According to HSE06 hybrid DFT, Fe replacing Mg (FeMg) in Mg$_{2}$ZnTe$_{3}$ in Cc (site 4a at 0 0.08 0) has a transition level above valence band (+1/0) of 0.13 eV, a transition level below conduction band (+1/0) of 2.80 eV, a transition level above valence band (0/-1) of 2.43 eV and a transition level below conduction band (0/-1) of 0.50 eV. At the HSE06 hybrid DFT level, the Sn-O pair (SnIn–OP) in zinc-blende indium phosphide shows a transition level above valence band (+2/0) of 0.49 eV and a transition level below conduction band (+2/0) of 0.86 eV. At the r²SCAN+rVV10 with HSE06 band edges level, a Bi monovacancy (VBi) in BiSb$_{7}$Te$_{12}$ in C2/m shows a transition level above valence band (0/-1) of 0.00 eV, a transition level below conduction band (0/-1) of 0.48 eV, a transition level above valence band (-1/-2) of 0.00 eV, a transition level below conduction band (-1/-2) of 0.48 eV, a transition level above valence band (-2/-3) of 0.01 eV and a transition level below conduction band (-2/-3) of 0.47 eV. According to DD-RSH-CAM, interstitial H (H$_\text{i}$) in BiSbTe$_{3}$ in R3m has a transition level above valence band (+1/0) of 0.50 eV and a transition level below conduction band (+1/0) of 0.00 eV. At the HSE06 hybrid DFT level, the vacancy-W pair (VGa–WIn) in InGaZnO$_{4}$ (IGZO) in P2/m (an ordered alloy) (remark: W_In–v_Ga(0) can rearrange into a lower defect; W_In–v_Ga can rearrange into a lower defect) shows a transition level above valence band (+1/0) of 0.92 eV, a transition level below conduction band (+1/0) of 2.07 eV, a transition level above valence band (0/-1) of 2.90 eV and a transition level below conduction band (0/-1) of 0.08 eV. According to HSE06 hybrid DFT, F replacing Se (FSe) in Cu$_{2}$CdSnSe$_{3}$S in Cm (site 4b at 0.14 0.25 0.77) has a transition level above valence band (+1/0) of 0.74 eV and a transition level below conduction band (+1/0) of 0.00 eV. At the r²SCAN+rVV10 with HSE06 band edges level, P vacancy in chalcopyrite CdSnP2 in I-42d shows a transition level above valence band (+1/0) of 0.52 eV, a transition level below conduction band (+1/0) of 0.68 eV, a transition level above valence band (0/-1) of 0.82 eV and a transition level below conduction band (0/-1) of 0.38 eV. According to r²SCAN with HSE06 band edges, an Ag monovacancy (VAg) in Ag$_{6}$W$_{3}$O$_{8}$(TeO$_{3}$)$_{4}$ in C2/c (site 8f at 0.18 0.18 0.98) (remark: further charges may be stable) has a transition level above valence band (0/-1) of 0.88 eV and a transition level below conduction band (0/-1) of 3.00 eV. At the HSE06 hybrid DFT level, N on C's site next to Si on C's site in 4H-SiC in P63mc shows a transition level above valence band (+1/-1) of 3.10 eV and a transition level below conduction band (+1/-1) of 0.04 eV. At the HSE06 hybrid DFT level, W replacing Al (WAl) in α-aluminum oxide in R$\bar{3}$c shows a transition level above valence band (+3/+2) of 2.18 eV, a transition level below conduction band (+3/+2) of 5.91 eV, a transition level above valence band (+1/0) of 4.17 eV, a transition level below conduction band (+1/0) of 3.92 eV, a transition level above valence band (0/-1) of 7.10 eV and a transition level below conduction band (0/-1) of 0.99 eV. At the r2SCAN meta-GGA level, Na replacing Ca (NaCa) in cubic calcium fluoride shows a transition level above valence band (+1/0) of -0.22 eV and a transition level above valence band (0/-1) of 0.35 eV. According to r²SCAN with HSE06 band edges, a Zn monovacancy (VZn) in BaZn(CO$_{3}$)F$_{2}$ in P6$_{3}$/m has a transition level above valence band (-1/-2) of 2.44 eV and a transition level below conduction band (-1/-2) of 4.71 eV. According to r²SCAN+rVV10 with HSE06 band edges, P replacing S (PS) in InS (indium monosulfide) in R3m (site 3a at 0 0 0.29) has a transition level above valence band (0/-1) of 0.32 eV and a transition level below conduction band (0/-1) of 1.33 eV. At the r²SCAN+rVV10 with HSE06 band edges level, a Te monovacancy (VTe) in Bi$_{4}$SiTe$_{7}$ in P$\bar{3}$m1 (site 2c at 0 0 0.22) (remark: further charges may be stable; By its imaginary polar vibration the perfect crystal would distort at 0 K, and these numbers are for the undistorted form) shows a transition level above valence band (+2/0) of 0.43 eV, a transition level below conduction band (+2/0) of 0.49 eV, a transition level above valence band (0/-2) of 0.58 eV and a transition level below conduction band (0/-2) of 0.34 eV. According to HSE06 hybrid DFT, N replacing Se (NSe) in CdInPSe in R3m has a transition level above valence band (0/-1) of 0.05 eV and a transition level below conduction band (0/-1) of 1.31 eV. According to DD-RSH-CAM, Si on Ga's site in BaInGaF6 in P3m1 has a transition level above valence band (+1/-1) of 4.98 eV and a transition level below conduction band (+1/-1) of 1.37 eV. At the HSE06 hybrid DFT level, a vacancy of N next to a vacancy of Si in Si2N2O in Cmc21 (remark: v_N–v_Si(-1) can rearrange into a lower defect; v_N–v_Si(-2) can rearrange into a lower defect; v_N–v_Si can rearrange into a lower defect) shows a transition level above valence band (-1/-2) of 3.13 eV and a transition level below conduction band (-1/-2) of 3.48 eV. At the r²SCAN with HSE06 band edges level, a Sb-on-Mg antisite (SbMg) in wurtzite-derived Mg$_{2}$SbN$_{3}$ (remark: further charges may be stable) shows a transition level above valence band (+3/+2) of 1.42 eV, a transition level below conduction band (+3/+2) of 1.28 eV, a transition level above valence band (+2/+1) of 1.63 eV, a transition level below conduction band (+2/+1) of 1.07 eV, a transition level above valence band (+1/0) of 2.66 eV and a transition level below conduction band (+1/0) of 0.04 eV. At the HSE06 hybrid DFT level, C replacing O (CO) in In$_{6}$TeO$_{12}$ in R$\bar{3}$ (site 18f at 0.03 0.18 0.88) (remark: further charges may be stable) shows a transition level above valence band (+4/+3) of 2.65 eV, a transition level below conduction band (+4/+3) of 0.22 eV, a transition level above valence band (+3/+2) of 2.75 eV, a transition level below conduction band (+3/+2) of 0.12 eV, a transition level above valence band (+2/+1) of 2.81 eV and a transition level below conduction band (+2/+1) of 0.06 eV. At the HSE06 hybrid DFT level, interstitial O (O$_\text{i}$) in geikielite (magnesium titanate) shows a transition level above valence band (+3/+2) of 0.78 eV, a transition level below conduction band (+3/+2) of 4.53 eV, a transition level above valence band (+2/+1) of 1.06 eV, a transition level below conduction band (+2/+1) of 4.25 eV, a transition level above valence band (+1/0) of 1.26 eV and a transition level below conduction band (+1/0) of 4.05 eV. According to HSE06 hybrid DFT, O replacing N (ON) in α-strontium cyanamide (site 4c at 0.42 0.25 0.32) has a transition level above valence band (+1/0) of 3.28 eV, a transition level below conduction band (+1/0) of 1.56 eV, a transition level above valence band (0/-1) of 3.41 eV and a transition level below conduction band (0/-1) of 1.43 eV. At the HSE06 hybrid DFT level, the vacancy-Sb pair (VSn–SbSn) in tetragonal rutile tin dioxide (remark: Sb_Sn–v_Sn can rearrange into a lower defect) shows a transition level above valence band (-2/-3) of 2.23 eV and a transition level below conduction band (-2/-3) of 0.61 eV. According to HSE06 hybrid DFT, Bi replacing Pb (BiPb) in rock-salt lead telluride (remark: further charges may be stable) has a transition level above valence band (+1/0) of 1.15 eV and a transition level below conduction band (+1/0) of 0.00 eV. According to HSE06 hybrid DFT, Br replacing Se (BrSe) in CsTeSe$_{3}$ in P2$_{1}$/c (site 4e at 0.35 0.01 0.71) (remark: further charges may be stable) has a transition level above valence band (+1/-1) of 0.43 eV and a transition level below conduction band (+1/-1) of 0.87 eV.